NaBF4 (P3121) was studied in DFT (r2SCAN), where its bulk modulus equals 28 GPa.